compound & method & result \\
\hline
MoS2/PtS2 vdW heterojunction & r2SCAN+rVV10 & interface binding energy 16.1 meV/Å²; interlayer separation 3.39 Å; interface dipole energy -0.0125 eV \\
WSSe/HfSe2 vdW heterojunction & r2SCAN+rVV10 & interface binding energy 15.78 meV/Å²; interlayer separation 3.511 Å; interface dipole energy -0.07 eV \\
In2Se3-tet/MoSe2 vdW heterojunction & r2SCAN+rVV10 & interface binding energy 14.5 meV/Å²; interlayer separation 3.51 Å; interface dipole energy -0.0153 eV \\
ZrNCl/Mo0.75W0.25S2 vdW heterojunction & r2SCAN+rVV10 & interface binding energy 14.8 meV/Å²; interlayer separation 3.36 Å; interface dipole energy -0.0754 eV \\
ZrSe3/WSi2N4 vdW heterojunction & r2SCAN+rVV10 & interface binding energy 18.35 meV/Å²; interlayer separation 3.41 Å; interface dipole energy 0.088 eV \\
MoSSe/GeS vdW heterojunction & r2SCAN+rVV10 & interface binding energy 19.1 meV/Å²; interlayer separation 3.32 Å; interface dipole energy -0.0153 eV \\
CF/GeSe vdW heterojunction & r2SCAN+rVV10 & interface binding energy 14.1 meV/Å²; interlayer separation 3.06 Å; interface dipole energy -0.0908 eV \\
BiOI on GaTe & r2SCAN+rVV10 & interface binding energy 11.4 meV/Å²; interlayer separation 3.85 Å; interface dipole energy -0.0575 eV \\
PdSe2/PtS2 vdW heterojunction & r2SCAN+rVV10 & interface binding energy 15.2 meV/Å²; interlayer separation 3.20 Å; interface dipole energy -0.122 eV \\
PtSeS/MoSeTe vdW heterojunction & r2SCAN+rVV10 & interface binding energy 16.47 meV/Å²; interlayer separation 3.586 Å; interface dipole energy 0.279 eV \\
Bi2Te2Se on GaTe & r2SCAN+rVV10 & interface binding energy 12.83 meV/Å²; interlayer separation 3.748 Å; interface dipole energy 0.071 eV \\
PtO2/BiTeCl vdW heterojunction & r2SCAN+rVV10 & interface binding energy 12.2 meV/Å²; interlayer separation 2.88 Å \\
ZrSSe/HfS2 vdW heterojunction & r2SCAN+rVV10 & interface binding energy 13.8 meV/Å²; interlayer separation 3.35 Å; interface dipole energy 0.0172 eV \\
Cu2WS4 on BiOBr & r2SCAN+rVV10 & interface binding energy 10.9 meV/Å²; interlayer separation 3.30 Å; interface dipole energy 0.0307 eV \\
PtS2/In2Se3-oct vdW heterojunction & r2SCAN+rVV10 & interface binding energy 13.6 meV/Å²; interlayer separation 3.44 Å; interface dipole energy -0.00363 eV \\
HfSe2/MoTeSe vdW heterojunction & r2SCAN+rVV10 & interface binding energy 15.5 meV/Å²; interlayer separation 3.50 Å; interface dipole energy 0.0218 eV \\
GeS on ZrSeS & r2SCAN+rVV10 & interface binding energy 16.3 meV/Å²; interlayer separation 3.21 Å; interface dipole energy -0.137 eV \\
PtSeS/HfSSe vdW heterojunction & r2SCAN+rVV10 & interface binding energy 14.57 meV/Å²; interlayer separation 3.349 Å; interface dipole energy 0.047 eV \\
SnSe/SnS vdW heterojunction & r2SCAN+rVV10 & interface binding energy 22.43 meV/Å²; interlayer separation 3.242 Å; interface dipole energy 0.025 eV \\
MoSe2/SnS2 vdW heterojunction & r2SCAN+rVV10 & interface binding energy 14.7 meV/Å²; interlayer separation 3.46 Å; interface dipole energy -0.0217 eV \\
In2Se3-tet/MoS2 vdW heterojunction & r2SCAN+rVV10 & interface binding energy 14.6 meV/Å²; interlayer separation 3.46 Å; interface dipole energy -0.0439 eV \\
MgAl2S4/BiBrTe vdW heterojunction & r2SCAN+rVV10 & interface binding energy 11.35 meV/Å²; interlayer separation 3.719 Å; interface dipole energy -0.064 eV \\
PtSTe on In2Se3-tet & r2SCAN+rVV10 & interface binding energy 13.3 meV/Å²; interlayer separation 3.68 Å; interface dipole energy -0.0288 eV \\
ZrS2/PtSSe vdW heterojunction & r2SCAN+rVV10 & interface binding energy 14.6 meV/Å²; interlayer separation 3.37 Å; interface dipole energy 0.119 eV \\